Task: estimate the r2SCAN result for Zn2Ga5Sn (Immm).
Answer: Fermi-level DOS including spin-orbit effects 0.35 per eV per atom

Task: estimate the r2SCAN+rVV10 result for Na4GaCl5 (C2/m).
Answer: cell volume per atom 22.7 Å³/atom

Task: estimate the r2SCAN result for Y5Ru (C2/m).
Answer: stiffness matrix element C46 -5.0 GPa

Q: What does HSE06+D3 give for a sheet of Mo2SSeTe2 (Cm) (4 layers)?
A: The cleavage energy is 0.37 J/m².

Q: What does GAM give for a cadmium substitutional on manganese in Cu3Au-type MnNi3 (1 in 8)?
A: The D(E) averaged from about 0.4 eV below to about 0.4 eV above EF is 1.035 states/eV per atom, the spin polarisation in the vicinity of the Fermi level is -46.24 %, the total magnetic moment per cell is 38.18 Bohr magnetons and the maximum spin magnetic moment on a single atom is 3.602 Bohr magnetons.

Q: What does r2SCAN give for Nb2Ni2Au (P4/mbm)?
A: The N(EF) is 0.78 per eV per atom.

Task: estimate the PBEsol result for AuCdSb (P213).
Answer: volumetric mass density 9.998 g cm⁻³, avg. NN distance rNN 2.776 Å, a-axis lattice constant 6.592 Å and average distance from the Cd site to its 4 nearest neighbors 2.827 Å

Q: What does r2SCAN shifted to the HSE06 gap give for Ba2AgTeO6 (I4/m)?
A: The refractive index extrapolated to infinite wavelength is 2.47, the high-frequency dielectric constant ε∞ is 6.10, the refractive index at a wavelength of 589 nm is 2.53, the long-wavelength Δn is 0.483, the refractive-index anisotropy at 589 nm is 0.458 and the threshold energy for direct absorption of 1 per micrometer is 1.61 eV.

Q: What does PET-MAD-S 1.6 (machine-learned potential) give for MgCdTe2 (P-4m2) (+1.5% biaxial strain in the (001) plane)?
A: The cell volume per atom is 34.7 Å³/atom.

Q: What does r2SCAN+rVV10 give for K2NbBr2Cl4 (C2/m)?
A: The EFG tensor eigenvalue Vzz for Cl is 6.31 ×10²¹ V/m², the EFG asymmetry parameter η at the Cl site is 0.31, the absolute value of eQV_zz/h at the chlorine nucleus is 12.5 MHz and the highest zero-field quadrupole resonance frequency of the Cl nuclei is 6.33 MHz.

Task: estimate the r2SCAN+U result for Zn16NbW7O32 (C2).
Answer: incompressibility 93 GPa

Task: estimate the r2SCAN+rVV10 result for BaYInBr6 (P-31c).
Answer: cell volume per atom 38.3 Å³/atom